* hexagonal Li3Sb (P63/mmc): MACE-MPA-0 (machine-learned potential) unit cell volume 157.0 Å³, number of formula units Z 2
* Hf5AlSi2 (I4/mcm): DFT-r2SCAN unit cell volume 603.8 Å³, number of formula units Z 4
* Ta2WSnS8 (P3m1): rVV10 unit cell volume 245.2 Å³, number of atoms in the cell 12, volume per atom 20.44 Å³
* Ti3Mo2Cu (P4/mmm): EAM (force field) cell volume V (6 atoms) 95.94 Å³
* Ca3Cd2 (P-3m1): DFT (LDA) cell volume (Z = 1) 146.9 Å³, volume per atom 29.39 Å³
* BaSrSn2S4 (P2/m): OFR2 cell volume V 215.3 Å³, number of atoms in the cell 8, volume per atom 26.91 Å³
* Fr8HfZrTe8 (Amm2): PET-MAD-S 1.6 (machine-learned potential) volume of the conventional unit cell 1912 Å³, number of atoms in the cell 36, volume per atom 53.10 Å³
* ZnBe2Te3 (Cc): DFT-HSE06 unit cell volume 585.1 Å³, number of formula units Z 4